Computed values

rock-salt cadmium sulphide (#225) / DFT (PBEsol) / unit-cell volume 157.2 Å³ / number of formula units Z 4
Ba4Al3Si5 (#187) / r2SCAN+rVV10 / unit-cell volume 323.5 Å³ / number of formula units Z 1
Fe8Ga (#139) / r2SCAN meta-GGA / unit cell volume (Z = 2) 215.5 Å³
TaTiV2Si8 (#21) / r2SCAN meta-GGA / unit cell volume (Z = 2) 321.7 Å³
HfSnGeO6 (#102) / r2SCAN meta-GGA / cell volume V 203.2 Å³ / number of formula units Z 2
In3Ga2AlSb6 (#8) / DFT (PBEsol) / unit cell volume 760.1 Å³ / number of atoms in the cell 24 / volume per atom 31.67 Å³
CaSb (#194) / r2SCAN meta-GGA / volume of the conventional unit cell 130.5 Å³ / number of atoms in the cell 4 / volume per atom 32.62 Å³
Cu2MgSnSSe3 (#8) / MACE-MPA-0 (machine-learned potential) / unit cell volume 379.7 Å³ / number of formula units Z 2 / volume per atom 23.73 Å³
BaYPd2P2 (#164) / DFT (PBEsol) / unit-cell volume (6 atoms) 124.8 Å³
Ga2Al2N3Sb (#35) / r2SCAN meta-GGA / volume of the unit cell 232.6 Å³ / number of atoms in the cell 16 / volume per atom 14.54 Å³
Cd2Hg2SeTe3 (#38) / r2SCAN meta-GGA / cell volume V 541.6 Å³ / number of atoms in the cell 16
TaTiN2 (#157) / DFT (PBEsol) / cell volume V 129.1 Å³ / number of formula units Z 3
ZnInGeAs3 (Cm) / MACE-MPA-0 (machine-learned potential) / unit cell volume 307.4 Å³ / number of formula units Z 2 / volume per atom 25.61 Å³
ZnHg7Se4Te4 (P3m1) / PET-OMAD-S+D3(BJ) (machine-learned potential) / conventional cell volume 474.3 Å³ / number of formula units Z 1
MoGa2Al (#139) / WC / unit cell volume 118.9 Å³ / number of atoms in the cell 8 / volume per atom 14.87 Å³
BaCaCuGe (#160) / HSE06 hybrid DFT / cell volume (hexagonal axes, Z = 3) 403.7 Å³
Rb2Pt3O4 (#69) / HSE06 hybrid DFT / cell volume 675.4 Å³ / number of formula units Z 4
HfZn4 (#74) / r2SCAN meta-GGA / unit cell volume 311.8 Å³ / number of atoms in the cell 20
InGa2BAs4 (#25) / MACE-MPA-0 (machine-learned potential) / cell volume V 180.1 Å³ / number of formula units Z 1
YBiTe (#129) / r2SCAN meta-GGA / conventional cell volume (Z = 2) 180.1 Å³ / volume per atom 30.01 Å³
MgScAlO4 (Imma) / DFT (PBEsol) / conventional cell volume (28 atoms) 299.1 Å³ / volume per atom 10.68 Å³
Cd2Sn2As2BiSb (#5) / DFT-LDA / conventional cell volume 490.2 Å³ / number of atoms in the cell 16 / volume per atom 30.64 Å³
SrZnSi (#194) / DFT (PBEsol) / cell volume V (6 atoms) 138.6 Å³
tetragonal silicon disulfide (#122) / PBEsol+D3 (remark: doubtful: it relaxed to a cell whose proportions differ from the given one's by over 8%) / cell volume V 247.2 Å³ / number of atoms in the cell 12 / volume per atom 20.60 Å³
Ga3As2Sb (#164) / r2SCAN meta-GGA / cell volume V (6 atoms) 123.2 Å³
Fe3PbTe2 (#194) / rVV10 / unit-cell volume (12 atoms) 269.2 Å³
GaCu2InO4 (#164) / DFT (PBE) / unit cell volume 102.4 Å³ / number of atoms in the cell 8
LaNi4Pd8 (#139) / r2SCAN meta-GGA / conventional cell volume (Z = 2) 390.8 Å³
Nb4Co3Ir5 (P2/m) / r2SCAN meta-GGA (remark: doubtful) / volume of the conventional unit cell (12 atoms) 178.1 Å³
scandium niobate (ScNbO4) (#15) / r2SCAN meta-GGA / unit cell volume 263.2 Å³ / number of atoms in the cell 24
L10 MnIr / r2SCAN meta-GGA / volume of the unit cell (2 atoms) 27.22 Å³
CdCl2-type CoCl2 (R-3m) / r2SCAN+rVV10 / cell volume V (hexagonal axes) 184.6 Å³ / number of formula units Z 3 / volume per atom 20.52 Å³